DFT results

We ran HSE06 on rhombohedral InO6SbZn2 (space group R3) and found that its high-frequency dielectric constant is 4.02, its refraction index is 2.01, its birefringence Δn is 0.033, its sub-bandgap reflectance is 0.112 and its electronic polarizability is 13.6 Å³ per formula unit.

When I4/mcm Ta2B(001) on Pm-3m SrTiO3(100) is calculated with r2SCAN+rVV10, the shortest nearest-neighbor distance across the interface is 2.07 Å and the interface dipole Δ is 1.07 eV.

We ran HSE06 on orthorhombic AlGaSe3 (aluminum gallium selenide) (space group Pmm2) and found that its calculated band gap is 1.87 eV.

We ran rMS-RPBEl on tetragonal In-Sn compound InSn (space group P4/mmm) (at a pressure of 2 GPa) and found that its average DOS within approximately ±0.2 eV of the Fermi level is 0.488 states/eV per atom and its average Fermi velocity is 12.23 10⁵ m/s.

When non-crystalline Ga17Ge6Sb27Te50 is calculated with r2SCAN+rVV10 (remark: a learned potential made the glass; this method failed its lab check; its conductivities tend to be low), the vibrational thermal conductivity at 100 K in the Allen–Feldman model is 0.139 W/(m·K), the vibrational thermal conductivity at 150 K in the Allen–Feldman model is 0.145 W/(m·K), the vibrational thermal conductivity at 200 K in the Allen–Feldman model is 0.147 W/(m·K), the vibrational thermal conductivity at 250 K in the Allen–Feldman model is 0.148 W/(m·K), the vibrational thermal conductivity at 400 K in the Allen–Feldman model is 0.149 W/(m·K) and the vibrational thermal conductivity at 500 K in the Allen–Feldman model is 0.149 W/(m·K).

When orthorhombic FeNiO4Si (space group Pnma) is calculated with r2SCAN+U, the max. atomic moment is 3.45 Bohr magnetons, the μ0M is 0.00 T and the energy change from FM to the most stable non-FM ordering is -17 meV per magnetic atom.

Experiment gives W0.50Ta0.50Se2 (alloy, CdCl2 type, R-3m) a density of 8.999 g/cm³ (powder, X-ray density). We ran r2SCAN+rVV10 on monoclinic TaWSe4 (tantalum tungsten selenide) (space group Pm) and found that its E above hull is 12 meV/atom, its E_coh is 5.35 eV atom⁻¹, its crystal density is 8.84 g/cm3 and its formation energy with SOC is -0.754 eV atom⁻¹.

We ran r2SCAN+rVV10 with HSE06 band edges on a vacancy on the N sublattice in triclinic C11H16Cl3N5Pd (space group P-1) (lattice site 2i, frac. coords [0.1, 0.8, 0.45]) and found that its zero-phonon line for electron capture in charge state +1 is 2.96 eV, its E_rel (e⁻ capture at q = +1) is 0.47 eV, its average phonon energy for electron capture in charge state +1 is 75 meV, its classical ΔEb for nonradiative electron capture at charge +1 is 3.27 eV, its emission maximum assuming radiative electron capture by a center of charge +1 is 2.49 eV and its FWHM at room temperature of the luminescence from electron capture by a centre of charge +1 is 0.47 eV.

When Ca2CuSn6 (space group Amm2) is calculated with r2SCAN, the CIE L* is 84, the a* (CIELAB colour) is 1, the b* (CIELAB color) is 3 and the CIELAB chroma C* is 3.

When holes in trigonal Cr2ZrO8 (chromium zirconium oxide) (space group P-3m1) is calculated with HSE06 + SOC, the Seebeck coefficient (1e+18 cm⁻³ doping, 300 K) is 786 μV K⁻¹, the Seebeck coefficient (1e+19 cm⁻³ doping, 300 K) is 588 μV K⁻¹, the Seebeck coefficient (1e+20 cm⁻³ doping, 300 K) is 390 μV K⁻¹ and the Seebeck coefficient (1e+21 cm⁻³ doping, 300 K) is 198 μV K⁻¹.

When hexagonal Hf3Cu4Ge2 (hafnium copper germanide) (space group P-62m) is calculated with PBEsol + SOC, the resistivity at room temperature with current parallel to a is 64 uOhm cm and the resistivity ρc at room temperature is 68 uOhm cm.

We ran r2SCAN on monoclinic Er10Ru10C19 (erbium ruthenium carbide) (space group Cm) and found that its atomic volume is 12.5 A^3/atom.